Calculated properties

With DFT-HSE06, we obtain for In₅AlP₆ (Pm) (+2.25% (010) biaxial strain) a computed bandgap energy of 1.4 eV.
Calculations on PtSeTe (C2/m) with DFT-HSE06 yield a computed bandgap energy of 0.0 eV.
With DFT-HSE06, we obtain for Ni₂Mn₃W(PO₄)₆ (P1) a computed bandgap energy of 1.5 eV.
Calculations on LiNiUS3 (P21/m) with DFT-HSE06 yield a computed bandgap energy of 1.1 eV.
With DFT-HSE06, we obtain for MgSc5Mn3Ni3 (Imm2) a computed bandgap energy of 0.0 eV.
Calculations on CsMg₄As₃ (P4/mmm) with DFT-r2SCAN yield a computed bandgap energy of 1.6 eV.
Calculations on langasite-type Ba₃Zn₃(TeO₆)(PO₄)₂ with DFT-HSE06 yield a computed bandgap energy of 5.0 eV.
Calculations on WSO2 (Cmmm) with DFT-PBEsol yield a computed bandgap energy of 0.0 eV.
Calculations on a disordered solid solution of In₀.₁₀₄Ga₀.₈₉₆Se (P6₃/mmc) with DFT-HSE06 yield a computed bandgap energy of 1.8 eV.
With SOGGA11-X, we obtain for AgAl₃P₂Se₂ (P4̄m2) a computed bandgap energy of 4.0 eV.
With DFT-HSE06, we obtain for TlCoInF₆ (C2/m) a computed bandgap energy of 3.9 eV.
Calculations on TiNb₃C₂P₂ (P3m1) with DFT-HSE06 yield a computed bandgap energy of 0.0 eV.
Calculations on Ag2CuRhO4 (P2/m) with DFT-r2SCAN yield a computed bandgap energy of 0.0 eV.
Calculations on ScSe₂ (C2/m) with DFT-r2SCAN yield a computed bandgap energy of 0.4 eV.
With v2-sregTM, we obtain for the (010) surface of La3Al4Ge2 (C2/m) (4.3 Å film) a computed bandgap energy of 0.0 eV.
Calculations on Cd₂ZnO₃ (Cc) (under 5 GPa pressure) with r2SCAN50 yield a computed bandgap energy of 4.4 eV.
With DFT-HSE06, we obtain for SrRuTeO6 (P312) (-0.8% uniaxial strain along [0001]) a computed bandgap energy of 1.9 eV.
With DFT-HSE06, we obtain for K₃OsBr₂F₆ (C2/m) a computed bandgap energy of 2.1 eV.
Calculations on Mo₃S₄Se₂ (Cm) (+1.5% (001) biaxial strain) with rev-vdW-DF2 yield a computed bandgap energy of 0.8 eV.
With DFT-r2SCAN, we obtain for Cu₄Au (Immm) a computed bandgap energy of 0.0 eV.
With DFT-PBEsol, we obtain for NaLiGeF₆ (P312) a computed bandgap energy of 6.2 eV.
With DFT-HSE06, we obtain for LaRhGe₂ (001) (Cmcm) (6.5 Å slab) a computed bandgap energy of 0.0 eV.
Calculations on Nb₅Sn₂Ge (I4/mcm) with DFT-r2SCAN yield a computed bandgap energy of 0.0 eV.
Calculations on LiYTi₂O₆ (R3) (ε = +1% along [112̄0], all other strain components zero) with PBEsol0 yield a computed bandgap energy of 5.5 eV.
With r2SCAN0, we obtain for SiO2 (P213) a computed bandgap energy of 8.7 eV. Experiment gives SiO2 (amorphous, fused silica) a band gap of 8.9 eV.
Calculations on Hf2SnO6 (Pbcn) with DFT-HSE06 yield a computed bandgap energy of 5.2 eV.
Calculations on CaCoP (P2₁3) with DFT-r2SCAN yield a computed bandgap energy of 0.0 eV.
Calculations on Ga₇Ti₈SbO₂₈ (P1) with DFT-HSE06 yield a computed bandgap energy of 3.8 eV.
With DFT-HSE06, we obtain for PbInI₂Cl (Cmcm) a computed bandgap energy of 2.7 eV.
Calculations on BaSrAs₃ (Cmmm) with DFT-HSE06 yield a computed bandgap energy of 0.0 eV.
Calculations on Mg₂Pt₄Pd₂B (I4/mmm) with HISS yield a computed bandgap energy of 0.0 eV.
With DFT-r2SCAN, we obtain for Co₂Mn₇N₉ (C2/m) a computed bandgap energy of 0.0 eV.